First-principles data

the Ta-V-Rh compound Ta2V3Rh (space group R-3m) was studied in r2SCAN+D3(BJ)-ATM, where its unit cell volume (hexagonal axes) equals 267.5 Å³ and its number of formula units Z equals 3.
Within r²SCAN, CsSeF7 (space group R3) is found to have a unit cell volume (hexagonal axes) of 488.7 Å³, a number of formula units Z of 3 and a volume per atom of 18.10 Å³.
the Mg-Cu-Zn compound Mg12Cu2Zn7 (space group P-3) was studied in r²SCAN, where its unit cell volume (Z = 1) equals 372.5 Å³.
BaSn2S3 (space group I4/mmm) was studied in PBEsol, where its unit cell volume equals 320.4 Å³ and its number of formula units Z equals 2.
Ge2SSe3 (space group P3m1) was studied in LDA, where its unit cell volume (6 atoms) equals 124.5 Å³ and its volume per atom equals 20.74 Å³.
Within r²SCAN, Gd2C2Cl (space group C2/c) is found to have a unit cell volume (Z = 4) of 368.4 Å³ and a volume per atom of 18.42 Å³.
Within r2SCAN+rVV10, SiP (space group P63/mmc) is found to have a unit cell volume (8 atoms) of 164.3 Å³.
cobalt manganese oxide (Co2Mn3O8) (space group P6_3mc) was studied in r²SCAN (remark: not the ground state; doubtful: the cell isn't fully relaxed), where its unit cell volume equals 260.9 Å³, its number of atoms in the cell equals 26 and its volume per atom equals 10.03 Å³.
Within MS-B86bl, SrCd5Se6 (space group C2/m) is found to have a unit cell volume (Z = 2) of 595.9 Å³.
Within r²SCAN, titanium tungsten boride (Ti3W4B8) (space group P4_2mc) is found to have a unit cell volume (Z = 2) of 297.0 Å³.
Within r²SCAN, CsCdBiBr6 (space group P312) is found to have a unit cell volume (9 atoms) of 377.2 Å³ and a volume per atom of 41.92 Å³.
the Fe-Ag compound Fe8Ag (space group I4/mmm) was studied in PBEsol, where its unit cell volume (Z = 2) equals 212.3 Å³.
Within PBEsol, the Cu-Ti compound Cu8Ti3 (space group C2/m) is found to have a unit cell volume of 277.4 Å³ and a number of formula units Z of 2.
HgMgCl2Br2 (space group Cm) was studied in PBE+D3(BJ), where its unit cell volume (12 atoms) equals 315.9 Å³.
RhNa2O2F (space group P-3m1) was studied in r²SCAN, where its unit cell volume (Z = 2) equals 132.8 Å³ and its volume per atom equals 11.07 Å³.
Within LDA, calcium tin sulfide (CaSn2S3) (space group I4/mmm) is found to have a unit cell volume of 272.3 Å³ and a number of atoms in the cell of 12.
ZrBa2Se2S2 (space group Pbam) was studied in r²SCAN, where its unit cell volume (14 atoms) equals 420.0 Å³ and its volume per atom equals 30.00 Å³.
Within r²SCAN, the Ta-W compound Ta2W5 (space group C2/m) is found to have a unit cell volume of 229.6 Å³ and a number of formula units Z of 2.
half-Heusler ZnLiP was studied in r²SCAN, where its unit cell volume equals 186.0 Å³ and its number of formula units Z equals 4.
Within r²SCAN, copper gallium germanide (Cu12Ga3Ge) (space group P4/mmm) is found to have a unit cell volume (16 atoms) of 195.0 Å³ and a volume per atom of 12.19 Å³.
Within r²SCAN, praseodymium protactinium oxide (PrPaO4) (space group Pbcm) is found to have a unit cell volume of 360.0 Å³ and a number of atoms in the cell of 24.
cadmium mercury zinc telluride (Cd2HgZn3Te6) (space group P3m1) was studied in HSE06, where its unit cell volume (Z = 1) equals 385.4 Å³.
Within GFN1-xTB (tight binding), Ga4PN3 (space group P-43m) is found to have a unit cell volume of 121.9 Å³, a number of atoms in the cell of 8 and a volume per atom of 15.23 Å³.
Within SOGGA11, lithium barium indium antimonide (LiBaInSb2) (space group I-4m2) is found to have a unit cell volume of 305.5 Å³, a number of formula units Z of 2 and a volume per atom of 30.55 Å³.